Calculated properties

Calculations on BaTe2 (I4/mcm, tetragonal) with HSE06 with spin–orbit coupling yield a undoped Seebeck coefficient (a, 600 K) of 22 μV/K, a undoped Seebeck coefficient (a, 900 K) of 15 μV/K, a undoped Seebeck coefficient (c, 600 K) of -83 μV/K and a undoped Seebeck coefficient (c, 900 K) of -65 μV/K.
With r2SCAN, we obtain for Ni2La (C2/m, monoclinic) a states at the Fermi level per eV per atom of its element (La 5d) of 0.62, a states at the Fermi level per eV per atom of its element (La 4f) of 0.050 and a states at the Fermi level per eV per atom of its element (Ni 3d) of 0.71.
With an estimate of Ce³⁺'s light (r2SCAN+U ΔSCF and a learned potential's force constants, scaled to measurement), we obtain for Na3GdI2Br4 (P21/c) an estimated energy of Ce³⁺'s 5d-4f emission of 3.25 eV.
Calculations on La4O2Te3S (Cm, monoclinic) with PBEsol yield a volume of 26 Å³ per atom.
With r2SCAN with spin–orbit coupling, we obtain for RuRbF6 (R-3m, rhombohedral) a magnetic anisotropy constant of -0.42 MJ/m³ and a magnetic anisotropy energy of -0.34 meV per magnetic atom.
Calculations on WFePb2O6 (Fm-3m, cubic) (fixed Ba2FeWO6 cell) with AM05 yield a density of states within about 0.2 eV of the Fermi level of 0.262 states/eV per atom, a spin polarisation near the Fermi level of -100 % and a largest spin moment on one atom of 3.691 μB.
Calculations on p-type conduction in krieselite (Al2GeO4F2) with r2SCAN with spin–orbit coupling yield a Seebeck coefficient at 300 K (doping 1e+18 per cm³) of 624 μV/K, a Seebeck coefficient at 300 K (doping 1e+19 per cm³) of 427 μV/K, a Seebeck coefficient at 300 K (doping 1e+20 per cm³) of 235 μV/K and a Seebeck coefficient at 300 K (doping 1e+21 per cm³) of 82 μV/K.
Calculations on Pd4TiZr2As4 (Pm, monoclinic) with r2SCAN yield an elastic constant (C44) of 59.7 GPa, an elastic constant (C55) of 52.4 GPa, an elastic constant (C66) of 69.4 GPa, an elastic constant (C15) of 5.7 GPa, an elastic constant (C25) of -2.7 GPa and an elastic constant (C35) of 6.6 GPa.